CsRbNpBr6 (P-31c) by r²SCAN+U → electric field gradient Vzz at Cs 3.40 ×10²¹ V/m², Cs quadrupolar asymmetry parameter ηQ 0.00, Cs quadrupolar coupling constant CQ (absolute value) 0.282 MHz, frequency of the uppermost Cs NQR line 0.060 MHz, electric field gradient Vzz at Rb 2.57 ×10²¹ V/m², Rb quadrupolar asymmetry parameter ηQ 0.00